First-principles data

## Ge4Te3Se (P2/c)
HSE06 with spin-orbit coupling where it matters, at 300 K results
conduction-band DOS effective mass from HSE06: 0.57 m_0